Simulation summary

At the PBE level, Ta₃ZrSi₄ (Pmm2) shows a cell volume V of 132.1 Å³ and a number of formula units Z of 1.
At the MACE-MPA-0 (machine-learned potential) level, Ru₃Ti (P6₃/mmc) shows a cell volume V (8 atoms) of 113.6 Å³.
According to PBEsol, AlBP₂ (P-4m2) has a cell volume V of 62.82 Å³ and a number of atoms in the cell of 4.
According to LDA, L21 InAu₂Ti has a cell volume V of 275.4 Å³, a number of atoms in the cell of 16 and a volume per atom of 17.21 Å³.
At the r²SCAN level, lutetium tantalate (Cmc2₁) shows a cell volume V of 312.0 Å³ and a number of formula units Z of 4.
At the rVV10 level, Ag7AsS6 (P213) shows a cell volume V of 1202 Å³ and a number of atoms in the cell of 56.
At the rev-vdW-DF2 level, ZrNiSn (Cmcm) shows a cell volume V (Z = 4) of 225.4 Å³.
According to r²SCAN, lithium metaborate (Cc) has a cell volume V of 152.1 Å³ and a number of atoms in the cell of 16.
At the r²SCAN level, RhNi₃Mn₂Sc₂ (Fmmm) shows a cell volume V of 455.8 Å³ and a number of atoms in the cell of 32.
According to r²SCAN, RbKAl2Ge2 (R3m) has a cell volume V (hexagonal axes, 18 atoms) of 599.0 Å³.
At the PBE+D3(BJ) level, Pt₃SnSSe₇ (P3m1) shows a cell volume V (12 atoms) of 250.6 Å³.
According to r²SCAN, Pt₂La₂O₇ (Fd-3m) has a cell volume V of 1170 Å³ and a number of formula units Z of 8.
According to r2SCAN+rVV10, ZrBaN₂ (P4/nmm) has a cell volume V (Z = 2) of 144.9 Å³.
According to PET-OMAD-S (machine-learned potential), IrGe (P63/mmc) has a cell volume V of 63.81 Å³, a number of atoms in the cell of 4 and a volume per atom of 15.95 Å³.
At the HSEsol level, PbPt₁₀GeP₂ (I4/mmm) shows a cell volume V (28 atoms) of 429.7 Å³ and a volume per atom of 15.35 Å³.
At the r²SCAN level, Sc4Pt5 (P63/mcm) shows a cell volume V of 315.0 Å³ and a number of atoms in the cell of 18.